Simulation summary

KLaTe2(10-11)/indium arsenide (110) was studied in r²SCAN+rVV10, where its work of separation equals 0.38 J/m², its shortest distance across equals 2.89 Å and its interface dipole equals -0.96 eV.